Compound, Space group, Theory, Result
CdPb₄S₅, "Immm, No. 71", GGA-PBEsol, cell volume (Z = 2) 490.1 Å³
strontium thioaluminate, "P4/nbm, No. 125", r²SCAN, unit cell volume 331.1 Å³; number of atoms in the cell 14; volume per atom 23.65 Å³
GeTe, Cmc21, SCAN+rVV10, cell volume 243.1 Å³; number of atoms in the cell 8
3R-AgNiO2, R-3m, r²SCAN, unit cell volume (hexagonal axes) 135.7 Å³; number of formula units Z 3
ScIr₂In, "P4/mmm, No. 123", DFT-LDA, cell volume 63.73 Å³; number of atoms in the cell 4
Sn₃Si₂, "Imm2, No. 44", PET-OMAD-S (machine-learned potential), unit cell volume (20 atoms) 558.7 Å³; volume per atom 27.94 Å³
Hf₃Pb, "P6₃/mmc, No. 194", GGA-PBEsol, unit cell volume 171.7 Å³; number of atoms in the cell 8; volume per atom 21.46 Å³
Ca₆SSe₅, "C2/m, No. 12", r²SCAN, volume of the unit cell 614.8 Å³; number of formula units Z 2
titanium nitride, -, rSCAN, cell volume V (Z = 4) 75.74 Å³
SeSi₃O₈, "C2, No. 5", MACE-MPA-0 (machine-learned potential), unit cell volume 362.0 Å³; number of atoms in the cell 24
Cu₄CrFeSi₂Se₈, "Amm2, No. 38", MACE-MPA-0 (machine-learned potential), unit-cell volume (32 atoms) 699.3 Å³; volume per atom 21.85 Å³
antimony sulfide, "Pnma, No. 62", SevenNet-0+D3(BJ) (machine-learned potential), cell volume V (20 atoms) 454.8 Å³; volume per atom 22.74 Å³
Sr₂AgAuBi₂, "P4̄m2, No. 115", AM05, cell volume 179.6 Å³; number of formula units Z 1
MgCd₄Se₄S, "P1, No. 1", vdW-DF3-opt2, cell volume (10 atoms) 276.8 Å³
CsSnBi, "P6₃mc, No. 186", r²SCAN, conventional cell volume 264.6 Å³; number of formula units Z 2
Ag, Fm-3m, SevenNet-0 (machine-learned potential), unit-cell volume 72.37 Å³; number of atoms in the cell 4
B₃AlN₃Sb, "Pm, No. 6", r²SCAN, cell volume V 93.64 Å³; number of atoms in the cell 8
InAl₂AsSb₂, "Imm2, No. 44", PET-OMat-S (machine-learned potential), cell volume (12 atoms) 357.5 Å³
Pb₆HfO₈, "Fm3̄m, No. 225", DFT-LDA, unit-cell volume (Z = 4) 1033 Å³
YPd2In3, P6/mmm, r²SCAN, unit-cell volume 127.2 Å³; number of formula units Z 1
SiO2, P3121, PBE+D3, unit-cell volume (Z = 3) 112.4 Å³
CuTcO₄, "P4̄3m, No. 215", r2SCAN+rVV10, cell volume (Z = 1) 75.96 Å³; volume per atom 12.66 Å³
ZnSiN2, R3m, SevenNet-0 (machine-learned potential), conventional cell volume (hexagonal axes) 129.8 Å³; number of atoms in the cell 12; volume per atom 10.82 Å³
SnGeSeTe, "Pmc2₁, No. 26", rev-vdW-DF2, cell volume V 224.8 Å³; number of formula units Z 2; volume per atom 28.10 Å³